Within r²SCAN, Co2YZr2 (space group I4/mmm, tetragonal) is found to have an interband ε2 (0.5 eV) of 44, an interband ε2 (0.75 eV) of 34, an interband ε2 (1 eV) of 28, an interband ε2 (1.25 eV) of 25, an interband ε2 (1.5 eV) of 22 and an interband ε2 (2 eV) of 22.
L12 Co3Nb was studied in r²SCAN, where its interband ε2 (0.5 eV) equals 23, its interband ε2 (0.75 eV) equals 15, its interband ε2 (1 eV) equals 19, its interband ε2 (1.25 eV) equals 28, its interband ε2 (1.5 eV) equals 38 and its interband ε2 (2 eV) equals 53.
Within r²SCAN, Ca2Ge2Ru (space group C2/m, monoclinic) is found to have an interband ε2 (0.5 eV) of 29, an interband ε2 (0.75 eV) of 22, an interband ε2 (1 eV) of 17, an interband ε2 (1.25 eV) of 13, an interband ε2 (1.5 eV) of 16 and an interband ε2 (2 eV) of 13.
Within r²SCAN, HfVCr4 (space group F-43m) is found to have an interband ε2 (3 eV) of 25 and an interband ε2 (5 eV) of 7.7.
Within r²SCAN, Sr2CaPd4Zn3 (space group P-4m2) is found to have an interband ε2 (0.5 eV) of 65, an interband ε2 (0.75 eV) of 62, an interband ε2 (1 eV) of 29, an interband ε2 (1.25 eV) of 19, an interband ε2 (1.5 eV) of 20 and an interband ε2 (2 eV) of 11.
CaIrZn3 (space group P4/nmm, tetragonal) was studied in r²SCAN, where its interband ε2 (3 eV) equals 9.0 and its interband ε2 (5 eV) equals 6.0.
PS3Sc6Se2 (space group C2/m, monoclinic) was studied in r²SCAN, where its interband ε2 (3 eV) equals 2.5 and its interband ε2 (5 eV) equals 7.1.
GaLa2Ru (space group P21/m, monoclinic) was studied in r²SCAN, where its interband ε2 (0.5 eV) equals 82, its interband ε2 (0.75 eV) equals 62, its interband ε2 (1 eV) equals 43, its interband ε2 (1.25 eV) equals 33, its interband ε2 (1.5 eV) equals 26 and its interband ε2 (2 eV) equals 20.
Within r²SCAN, Ge3MoPt2 (space group Pmc21, orthorhombic) is found to have an interband ε2 (3 eV) of 19 and an interband ε2 (5 eV) of 14.
Within r²SCAN, As6TiY5 (space group C2/m, monoclinic) is found to have an interband ε2 (0.5 eV) of 9.1, an interband ε2 (0.75 eV) of 5.9, an interband ε2 (1 eV) of 7.7, an interband ε2 (1.25 eV) of 11, an interband ε2 (1.5 eV) of 10 and an interband ε2 (2 eV) of 12.
Within r²SCAN, NiPdSnZr (space group F-43m, cubic) is found to have an interband ε2 (0.5 eV) of 22, an interband ε2 (0.75 eV) of 21, an interband ε2 (1 eV) of 25, an interband ε2 (1.25 eV) of 20, an interband ε2 (1.5 eV) of 16 and an interband ε2 (2 eV) of 16.
Within r²SCAN, TiRh4Al3 (space group P4/mmm) is found to have an interband ε2 (0.5 eV) of 25, an interband ε2 (0.75 eV) of 16, an interband ε2 (1 eV) of 19, an interband ε2 (1.25 eV) of 17, an interband ε2 (1.5 eV) of 9.9 and an interband ε2 (2 eV) of 12.
Within r2SCAN+rVV10, SnTe5 (space group P2/m) is found to have an interband ε2 (0.5 eV) of 78, an interband ε2 (0.75 eV) of 56, an interband ε2 (1 eV) of 43, an interband ε2 (1.25 eV) of 36, an interband ε2 (1.5 eV) of 43 and an interband ε2 (2 eV) of 40.
BaAg4Zn2 (space group I4/mmm) was studied in r²SCAN, where its interband ε2 (3 eV) equals 7.6 and its interband ε2 (5 eV) equals 4.3.
Within r²SCAN, CaCu2Si2Sr (space group P-3m1, trigonal) is found to have an interband ε2 (3 eV) of 3.5 and an interband ε2 (5 eV) of 6.1.
SrAgSi (space group I-4m2) was studied in r²SCAN, where its interband ε2 (0.5 eV) equals 70, its interband ε2 (0.75 eV) equals 44, its interband ε2 (1 eV) equals 18, its interband ε2 (1.25 eV) equals 13, its interband ε2 (1.5 eV) equals 11 and its interband ε2 (2 eV) equals 14.
Ag7Ca3Zn4 (space group C2/m, monoclinic) was studied in r²SCAN, where its interband ε2 (0.5 eV) equals 106, its interband ε2 (0.75 eV) equals 64, its interband ε2 (1 eV) equals 39, its interband ε2 (1.25 eV) equals 28, its interband ε2 (1.5 eV) equals 20 and its interband ε2 (2 eV) equals 9.7.
Within r²SCAN, Ir4Zn5 (space group I4/mmm, tetragonal) is found to have an interband ε2 (0.5 eV) of 39, an interband ε2 (0.75 eV) of 29, an interband ε2 (1 eV) of 27, an interband ε2 (1.25 eV) of 23, an interband ε2 (1.5 eV) of 23 and an interband ε2 (2 eV) of 19.
IrSi3Sr (space group I4mm, tetragonal) was studied in r²SCAN, where its interband ε2 (3 eV) equals 12 and its interband ε2 (5 eV) equals 9.1.
CuS2Sr (space group P4/nmm, tetragonal) was studied in r²SCAN, where its interband ε2 (0.5 eV) equals 2.0, its interband ε2 (0.75 eV) equals 1.1, its interband ε2 (1 eV) equals 1.4, its interband ε2 (1.25 eV) equals 1.5, its interband ε2 (1.5 eV) equals 2.1 and its interband ε2 (2 eV) equals 1.8.
Within r²SCAN, Mo3NbTi2 (space group Imma, orthorhombic) is found to have an interband ε2 (3 eV) of 19 and an interband ε2 (5 eV) of 15.
Within r²SCAN, Ca4LaZn5 (space group P4/mmm, tetragonal) is found to have an interband ε2 (3 eV) of 5.5 and an interband ε2 (5 eV) of 4.0.
Within r²SCAN, orthorhombic B2CU is found to have an interband ε2 (0.5 eV) of 40, an interband ε2 (0.75 eV) of 35, an interband ε2 (1 eV) of 31, an interband ε2 (1.25 eV) of 22, an interband ε2 (1.5 eV) of 20 and an interband ε2 (2 eV) of 18.
Ag8In2Ga3 (space group P2/m) was studied in r²SCAN, where its interband ε2 (0.5 eV) equals 155, its interband ε2 (0.75 eV) equals 78, its interband ε2 (1 eV) equals 46, its interband ε2 (1.25 eV) equals 35, its interband ε2 (1.5 eV) equals 30 and its interband ε2 (2 eV) equals 17.
GaTiZr (space group P4/nmm, tetragonal) was studied in r²SCAN, where its interband ε2 (3 eV) equals 15 and its interband ε2 (5 eV) equals 7.0.
Within r²SCAN, Bi2Li3Sm (space group P-3m1, trigonal) is found to have an interband ε2 (3 eV) of 14 and an interband ε2 (5 eV) of 10.
AsNiSr (space group P63/mmc, hexagonal) was studied in r²SCAN, where its interband ε2 (3 eV) equals 5.2 and its interband ε2 (5 eV) equals 4.3.
GeRh6Zn5 (space group Cmmm, orthorhombic) was studied in r²SCAN, where its interband ε2 (3 eV) equals 12 and its interband ε2 (5 eV) equals 4.6.
Within r²SCAN, GaYZn (space group P63/mmc, hexagonal) is found to have an interband ε2 (0.5 eV) of 130, an interband ε2 (0.75 eV) of 33, an interband ε2 (1 eV) of 18, an interband ε2 (1.25 eV) of 21, an interband ε2 (1.5 eV) of 24 and an interband ε2 (2 eV) of 12.
RhIrO4 (space group Cmmm) was studied in r²SCAN, where its interband ε2 (0.5 eV) equals 37, its interband ε2 (0.75 eV) equals 17, its interband ε2 (1 eV) equals 8.3, its interband ε2 (1.25 eV) equals 6.5, its interband ε2 (1.5 eV) equals 6.5 and its interband ε2 (2 eV) equals 4.7.
Within r²SCAN, AuGa2In2 (space group P4/mbm, tetragonal) is found to have an interband ε2 (0.5 eV) of 136, an interband ε2 (0.75 eV) of 82, an interband ε2 (1 eV) of 56, an interband ε2 (1.25 eV) of 50, an interband ε2 (1.5 eV) of 41 and an interband ε2 (2 eV) of 28.
CoCuGeNi (space group F-43m, cubic) was studied in r²SCAN, where its interband ε2 (0.5 eV) equals 25, its interband ε2 (0.75 eV) equals 23, its interband ε2 (1 eV) equals 30, its interband ε2 (1.25 eV) equals 34, its interband ε2 (1.5 eV) equals 29 and its interband ε2 (2 eV) equals 14.